Computed values

Calculations on SnAu2Mg [Fm-3m] with vdW-DF-cx yield a unit-cell volume (16 atoms) of 309.3 Å³. Calculations on NiPd2Ag2 [P2/m] with EAM (force field) yield a unit-cell volume (10 atoms) of 150.1 Å³ and a volume per atom of 15.01 Å³. Calculations on Ni3Te2 [Cmcm] with GGA-PBEsol yield a cell volume of 318.3 Å³ and a number of atoms in the cell of 20. With r²SCAN+rVV10, we obtain for C3H4KN3OS3 [P-1] a unit cell volume of 813.0 Å³, a number of atoms in the cell of 60 and a volume per atom of 13.55 Å³. With r²SCAN+rVV10, we obtain for TaTe2 [R-3m] a unit-cell volume (hexagonal axes) of 248.5 Å³ and a number of formula units Z of 3. Calculations on 1T-NbS2 [P-3m1] with rVV10 yield a volume of the conventional unit cell of 59.64 Å³ and a number of atoms in the cell of 3. With r2SCAN meta-GGA, we obtain for Rh3Fe [I4/mmm] a cell volume (Z = 2) of 107.7 Å³. With r²SCAN+rVV10, we obtain for Th2Se3 [Pnma] a unit cell volume of 522.6 Å³, a number of atoms in the cell of 20 and a volume per atom of 26.13 Å³.